First-principles data

## Fe$_{15}$O$_{16}$ (space group P1)
r2SCAN+U results
unit cell volume (Z = 1): 330.2 Å³

## Y$_{2}$IrIn (space group P4/mmm)
BEEF-vdW results
cell volume V (4 atoms): 95.47 Å³

## Cu$_{2}$CoSnS$_{4}$ (space group Fmm2)
DFT (PBEsol) results
unit cell volume: 598.2 Å³
number of atoms in the cell: 32

## NaCO3 (space group R-3c)
SevenNet-0 (machine-learned potential) results
cell volume (hexagonal axes, Z = 6): 406.5 Å³

## LaMn$_{2}$Sn$_{2}$ (space group I4/mmm)
PET-OMat-S (machine-learned potential) results
unit-cell volume: 235.1 Å³
number of formula units Z: 2
volume per atom: 23.51 Å³

## InAlNbTe$_{5}$ (space group P2$_{1}$)
r2SCAN+rVV10 results
unit cell volume: 2124 Å³
number of atoms in the cell: 64
volume per atom: 33.19 Å³

## TlAgSe$_{2}$ (space group P$\bar{3}$1m)
SCAN results
cell volume: 673.2 Å³
number of formula units Z: 6

## wurtzite ZnO (space group P63mc)
WC results
volume of the unit cell: 47.57 Å³
number of atoms in the cell: 4
volume per atom: 11.89 Å³

## Pb (space group Im-3m)
r2SCAN meta-GGA results
volume of the conventional unit cell (2 atoms): 62.39 Å³
volume per atom: 31.19 Å³

## LiNbB$_{2}$O$_{6}$ (space group P2$_{1}$)
r2SCAN meta-GGA results
unit cell volume: 250.4 Å³
number of formula units Z: 2

## V$_{3}$Fe$_{4}$Zn (space group R$\bar{3}$m)
r2SCAN meta-GGA results
unit cell volume (hexagonal axes, 24 atoms): 302.6 Å³

## PbZrP$_{2}$O$_{8}$ (space group P$\bar{3}$m1)
DFT (PBEsol) results
cell volume V: 169.7 Å³
number of formula units Z: 1

## TaMoCN (space group P3m1)
DFT (PBE) results
cell volume V: 43.15 Å³
number of atoms in the cell: 4
volume per atom: 10.79 Å³

## CdZnGe2As4 (space group I-4)
r2SCAN meta-GGA results
unit-cell volume: 382.2 Å³
number of formula units Z: 2

## Ba$_{2}$Si (space group Pnma)
PET-OMat-S (machine-learned potential) results
cell volume V: 468.6 Å³
number of formula units Z: 4
volume per atom: 39.05 Å³

## HfPd2NiSi4 (space group Pm)
DFT (PBEsol) results
cell volume V: 116.9 Å³
number of atoms in the cell: 8

## La$_{2}$Pt$_{6}$Ga (space group C2/m)
MACE-MPA-0 (machine-learned potential) results
unit cell volume (Z = 2): 353.6 Å³
volume per atom: 19.64 Å³

## Cu$_{2}$AlBTe$_{4}$ (space group I$\bar{4}$)
r2SCAN meta-GGA results
volume of the conventional unit cell: 391.0 Å³
number of formula units Z: 2

## AuPdGa$_{2}$ (space group Fm$\bar{3}$m)
DFT (PBE) results
volume of the unit cell (Z = 4): 260.0 Å³

## C$_{5}$Si$_{3}$ (space group P3m1)
DFT (PBEsol) results
unit cell volume: 72.50 Å³
number of atoms in the cell: 8

## Co2PF (space group R-3m)
DFT (PBEsol) results
unit cell volume (hexagonal axes): 121.2 Å³
number of formula units Z: 3

## MgGa$_{6}$ (space group P4/mmm)
r2SCAN meta-GGA results
cell volume V: 129.5 Å³
number of atoms in the cell: 7

## Cu7Si2 (space group P-3m1)
r2SCAN meta-GGA results
unit-cell volume: 104.9 Å³
number of formula units Z: 1
volume per atom: 11.65 Å³

## Mg$_{3}$ScGaO$_{6}$ (space group R3m)
DFT (PBEsol) results
conventional cell volume (hexagonal axes): 379.6 Å³
number of atoms in the cell: 33

## KNi$_{2}$Se$_{2}$ (space group I4/mmm)
DFT-LDA results
conventional cell volume (10 atoms): 183.1 Å³

## La$_{5}$YIn$_{2}$N$_{2}$ (space group I4/mmm)
r2SCAN+SOC results
volume of the conventional unit cell: 527.1 Å³
number of formula units Z: 2

## Si$_{4}$C$_{3}$Ge (space group Pmm2)
r2SCAN meta-GGA results
unit cell volume (8 atoms): 98.49 Å³
volume per atom: 12.31 Å³

## W$_{5}$Mo$_{7}$ (space group C2/m)
DFT (PBEsol) results
cell volume V (Z = 2): 371.5 Å³

## TiNbGe$_{4}$ (space group Amm2)
DFT (PBE) results
unit cell volume: 200.1 Å³
number of formula units Z: 2

## Ba$_{7}$Tl$_{3}$O$_{2}$ (space group Cmmm)
r2SCAN+rVV10 results
volume of the unit cell: 780.5 Å³
number of atoms in the cell: 24

## TaVPt$_{2}$ (space group C2/m)
HSEsol results
cell volume V (16 atoms): 235.9 Å³

## KSbF$_{4}$ (space group P$\bar{4}$2$_{1}$m)
r2SCAN+rVV10 results
unit cell volume: 215.6 Å³
number of formula units Z: 2
volume per atom: 17.97 Å³